First-principles data

Within r2SCAN meta-GGA, NbW3 (Immm) (at 8 GPa) is found to have a frequency of the lowest Γ-point optical mode (negative values denote imaginary frequencies) of 160.2 1/cm. Within rVV10, rhombohedral ordered In0.75Ga0.25Se0.75S0.25 (R3m, No. 160) (at 2 GPa) is found to have a frequency of the lowest Γ-point optical mode (negative values denote imaginary frequencies) of 25.15 1/cm. Within r2SCAN meta-GGA, double perovskite NaLa2TaO6 (+2% uniaxial strain along [100]) is found to have a frequency of the lowest Γ-point optical mode (negative values denote imaginary frequencies) of 59.08 1/cm, an average electronic part of the relative permittivity of 4.198 and a long-wavelength index of refraction (isotropic average) of 2.049. Within DFT-LDA, MgCd2HgTe4 (P-42m) is found to have a frequency of the lowest Γ-point optical mode (negative values denote imaginary frequencies) of 25.39 1/cm.